Calculated properties

r²SCAN + SOC gives p-type carriers in CdSb₂Si (No. 122) (remark: The undoped crystal's own electrons and holes change the coefficient by 10 μV/K or more up to 10¹⁹ per cm³ at 900 K, and the second set's often at heavier doping and lower temperature too. Those values hang on the gap, and on giving electrons and holes the same relaxation time. r2SCAN usually makes a gap too narrow. HSE06 gives these bands a gap of 0.84 eV) a S at carrier concentration 1e+18 cm⁻³ and T = 900 K of 139 uV/K, a S at carrier concentration 1e+19 cm⁻³ and T = 900 K of 351 uV/K, a S at carrier concentration 1e+20 cm⁻³ and T = 900 K of 195 uV/K and a S at carrier concentration 1e+21 cm⁻³ and T = 900 K of 86 uV/K.
HSE06 + SOC gives the ZnCdSe (Zn content 25%)/Zn₀.₃₁₂₅Cd₀.₁₈₇₅Mg₀.₅Se₀.₇₅Te₀.₂₅ interface (substrate: Zn₀.₂₅Cd₀.₇₅Se(001)) an E_c(Zn₀.₃₁₂₅Cd₀.₁₈₇₅Mg₀.₅Se₀.₇₅Te₀.₂₅) - E_c(Zn₀.₂₅Cd₀.₇₅Se) of 0.744 eV, an E_v(Zn₀.₂₅Cd₀.₇₅Se) - E_v(Zn₀.₃₁₂₅Cd₀.₁₈₇₅Mg₀.₅Se₀.₇₅Te₀.₂₅) of -0.0124 eV, a calculated energy gap of Zn₀.₂₅Cd₀.₇₅Se of 1.54 eV and a calculated energy gap of Zn₀.₃₁₂₅Cd₀.₁₈₇₅Mg₀.₅Se₀.₇₅Te₀.₂₅ of 2.27 eV.
r²SCAN+rVV10 gives a NiAl (111)/In₄Sn₃O₁₂ (001) junction, lattice match 2 a shortest film–substrate distance of 1.72 Å and a dipole potential step across the interface of -0.645 eV.
DFT-r2SCAN predicts that FeAl2Ge (Cmcm) has a ΔE_f of -0.07 eV/atom.